Computed values

Task: estimate the r2SCAN and r2SCAN+rVV10 result for rhombohedral NaHoSe2 in R-3m, no. 166.
Answer: electronic permittivity 5.47, ionic permittivity 7.33, refractive index 2.34, birefringence 0.298, reflectance below the gap 0.161 and electronic polarisability 14.2 Å³ per formula unit